First-principles data

Ta2CrIr (space group P4/mmm), -2.4% biaxial strain in the (001) plane
functional: PBEsol
frequency of the lowest Γ-point optical mode (negative values denote imaginary frequencies): 108.3 cm⁻¹

pilsenite (Bi$_4$Te$_3$), hole carriers
functional: r2SCAN + spin-orbit coupling
remark: The undoped crystal's own electrons and holes change the coefficient by 10 μV/K or more up to 10¹⁹ per cm³ at 300 K, up to 10²⁰ at 600 K and up to 10²⁰ at 900 K, and the second set's often at heavier doping and lower temperature too. Those values, of which some even have their sign reversed, hang on the overlap, and on giving electrons and holes the same relaxation time. r2SCAN can close a real gap
thermopower S with 1e+18 carriers/cm³ at 600 K: -72 uV/K
thermopower S with 1e+19 carriers/cm³ at 600 K: -57 uV/K
thermopower S with 1e+20 carriers/cm³ at 600 K: 79 uV/K

tetragonal Ag$_2$MnSiS$_4$ (space group I-42m, No. 121)
functional: r²SCAN
enthalpy of formation: -0.63 eV/atom

hexagonal vanadium chromium boride V$_2$CrB$_6$ (space group P6/mmm, No. 191)
functional: MACE-MPA-0 (machine-learned potential)
enthalpy of formation: -0.63 eV/atom

triclinic C$_{18}$H$_{17}$BrO$_4$ (space group P-1, No. 2)
functional: r2SCAN+rVV10 shifted to the HSE06 gap
zero-frequency electronic refractive index: 1.89
ε$_{inf}$: 3.57
RI at 589 nm: 2.05
long-wavelength birefringence: 0.660
birefringence at 589 nm: 0.966
E$_{onset}$ (direct absorption, α = 1/μm): 2.89 eV

monoclinic rubidium cobalt iodide Rb$_2$CoI$_4$ (space group P2$_1$/m, No. 11)
functional: r2SCAN+U+rVV10
elastic stiffness C11: 18.8 GPa
elastic stiffness C12: 5.4 GPa
elastic stiffness C13: 9.4 GPa
elastic stiffness C22: 21.2 GPa
elastic stiffness C23: 6.6 GPa
elastic stiffness C33: 23.6 GPa

rhombohedral cerium iron boride Ce$_5$Fe$_2$B$_6$ (space group R-3m, No. 166)
functional: r²SCAN
electronic DOS at the Fermi energy: 0.93 per eV per atom

tetragonal ThNBr (thorium nitride bromide) (space group P4/nmm, No. 129), N vacancy (V$_{\mathrm{N}}$), at the allowed chemical potentials that minimize its formation energy
functional: r2SCAN+rVV10 with HSE06 band edges
remark: further charges may be stable
formation energy with the Fermi level at midgap: -1.28 eV

bismuth oxysulfide (110)/gallium arsenide (100) interface
functional: r2SCAN+rVV10
interface separation energy: 0.62 J/m²
minimum distance across the interface d$_{min}$: 1.87 Å

tetragonal ScTaO$_4$ (scandium tantalate) (space group I4$_1$md, No. 109)
functional: r2SCAN, of the electrons alone, at long wavelengths
Δn: 0.079
optical index n: 2.186

NdCoB5O10 (space group P21/c)
functional: HSE06
remark: 4f levels left out
computed direct band gap: 5.06 eV

tetragonal barium hafnium nitride BaHfN$_2$ (space group P4/nmm, No. 129), (001) facet
functional: r2SCAN+rVV10
specific surface energy: 0.73 J/m²

triclinic NaLiB$_2$N$_2$H$_{10}$ (space group P-1, No. 2), N vacancy (V$_{\mathrm{N}}$), 2i position, fractional coordinates 0.11, 0.76, 0.14
functional: r2SCAN with HSE06 band edges
E$_{ZPL}$ (hole capture, initial charge -1): 3.10 eV
E$_{rel}$ (h⁺ capture at q = -1): 1.47 eV
⟨ħω⟩ (h⁺ capture, initial q = -1): 77 meV
lower-bound Huang-Rhys factor for capture of a hole by the defect with charge -1: 19.1
classical NMP hole-capture barrier (initial charge state -1): 0.45 eV
emission maximum assuming radiative hole capture by a center of charge -1: 1.63 eV

trigonal CdZnSeS (space group P3m1, No. 156)
functional: r²SCAN
remark: signs depend on the cell's orientation
electronic contribution to the Pockels coefficient r$_{33}$: 2.29 pm/V
electronic contribution to the Pockels coefficient r$_{51}$: -1.07 pm/V
electronic contribution to the Pockels coefficient r$_{13}$: -1.09 pm/V
electronic contribution to the Pockels coefficient r$_{22}$: 0.61 pm/V

tetragonal intermetallic CaZrCu$_2$ (space group P4/mmm, No. 123)
functional: r²SCAN
unscreened intraband plasma energy: 3.88 eV
lowest of the three principal unscreened plasma energies: 2.09 eV
lowest plasmon energy: 12.41 eV
plasmonic figure of merit −ε′/ε″ at 633 nm: 0.09
solar absorptivity of the opaque material: 45 %
visible light transmittance of a 10 nm film: 37 %

Ni2PtSi6 (space group C2/c), (100) surface, no spin
functional: r²SCAN
workfunction: 4.59 eV

triclinic barium zinc fluoride Ba$_2$Zn$_7$F$_{18}$ (space group P-1, No. 2)
functional: r²SCAN
Fröhlich α (electrons): 3.96
electron polaron binding energy: 178 meV
electron polaron mass: 1.2 m_e
average longitudinal optical (LO) phonon energy: 43 meV

tetragonal intermetallic CaNi$_2$Al$_9$ (space group I4$_1$/amd, No. 141)
functional: r²SCAN
average net Bader charge per Ca atom: 1.35 e
average net Bader charge per Ni atom: -2.84 e
average net Bader charge per Al atom: 0.48 e

La2SeO5 (space group Aem2), at 8 GPa
functional: r2SCAN+D3(BJ)-ATM
computed band gap E$_g$: 3.39 eV

orthorhombic tantalum tungsten sulfide TaWS$_4$ (space group Amm2, No. 38)
functional: r2SCAN+rVV10
enthalpy of formation: -1.05 eV/atom

monoclinic lanthanum rhodium arsenide La$_3$Rh$_7$As$_4$ (space group C2/m, No. 12)
functional: r²SCAN
reflectivity (450 nm): 46 %
reflectivity (550 nm): 49 %
reflectivity (633 nm): 53 %
reflectivity (650 nm): 53 %

hexagonal intermetallic DyCuPb (space group P6$_3$mc, No. 186)
functional: r2SCAN + spin-orbit coupling
remark: The undoped crystal's own electrons and holes change the coefficient by 10 μV/K or more up to 10²⁰ per cm³ at 300 K, up to 10²⁰ at 600 K and up to 10²¹ at 900 K, and the second set's often at heavier doping and lower temperature too. Those values, of which some even have their sign reversed, hang on the overlap, and on giving electrons and holes the same relaxation time. r2SCAN can close a real gap. In the DFT code and without spin-orbit coupling, HSE06 gives these bands no gap
intrinsic Seebeck coefficient along the a axis at 300 K: -15 uV/K
intrinsic Seebeck coefficient along the a axis at 600 K: -26 uV/K
intrinsic Seebeck coefficient along the a axis at 900 K: -33 uV/K
Seebeck coefficient S$_c$ of the undoped material at 300 K: -20 uV/K
Seebeck coefficient S$_c$ of the undoped material at 600 K: -35 uV/K
Seebeck coefficient S$_c$ of the undoped material at 900 K: -41 uV/K

GaAl5N5As (space group Cm)
functional: PET-OMAD-S (machine-learned potential)
enthalpy of formation: -1.00 eV/atom

monoclinic Ag$_4$GeTe$_3$ (space group Cc, No. 9)
functional: r2SCAN+rVV10
G-modulus: 11.4 GPa
modulus of elasticity: 31.1 GPa
Poisson ratio: 0.37
mass density: 7.16 g/cm³
bulk modulus of elasticity: 39.3 GPa
universal anisotropy index A^U: 0.56

rhombohedral manganese hafnium oxide MnHfO$_3$ (space group R-3, No. 148), (0001) facet, top layer Mn, then 3 O
functional: r2SCAN+U
depth of empty surface states below the conduction band minimum: 0.52 eV
mean in-plane tensile surface stress: -1.9 N/m

Sc2Mg2Ir4B (space group I4/mmm)
functional: r²SCAN
average interband dielectric loss factor ε″ over the 800–2500 nm band: 28

Sr3HfGe2O9 (space group P-3m1)
functional: r²SCAN
Ge quadrupolar coupling magnitude: 2.42 MHz
frequency of the uppermost Ge NQR line: 0.403 MHz

monoclinic Ag$_4$P$_2$S$_7$ (space group C2/c, No. 15), F atom occupying a S lattice site (F$_{\mathrm{S}}$), 8f lattice site located at 0.0, 0.37, 0.6
functional: HSE06
trap level E$_t$ − E$_v$ (+1/-1): 1.71 eV
trap depth E$_c$ − E$_t$ (+1/-1): 1.19 eV

orthorhombic intermetallic MoIr$_2$Zn (space group Cmmm, No. 65)
functional: LAK
density of electronic states g(E) within roughly 0.4 eV on either side of the Fermi level: 0.476 states/eV per atom

Ti3Fe2Rh (space group P4/mmm)
functional: r²SCAN
plasma frequency: 4.25 eV
rms Fermi velocity ⟨v_F²⟩^(1/2): 4.71 ×10⁵ m/s
ρ$_{0λ}$ product: 13.4 ×10⁻¹⁶ Ω m²
minimum unscreened plasma frequency: 4.20 eV
largest intraband plasma frequency: 4.36 eV
product of bulk resistivity and mean free path (ρ$_{0λ}$) along the optimal axis: 13.3 ×10⁻¹⁶ Ω m²

cubic titanium ruthenium antimonide Ti$_4$Ru$_7$Sb$_6$ (space group Im-3m, No. 229)
functional: r²SCAN
Ti-3d N(E$_F$) per eV per Ti atom: 0.63
Ru-4d N(E$_F$) per eV per Ru atom: 1.02
Sb-5s N(E$_F$) per eV per Sb atom: 0.008
Sb-5p N(E$_F$) per eV per Sb atom: 0.071

monoclinic lanthanum cobalt silicide La$_3$Co$_2$Si$_3$ (space group P2$_1$/m, No. 11)
functional: r²SCAN
La-5d N(E$_F$) per eV per La atom: 0.43
La-4f N(E$_F$) per eV per La atom: 0.061
Co-3d N(E$_F$) per eV per Co atom: 0.62
Si-3p N(E$_F$) per eV per Si atom: 0.23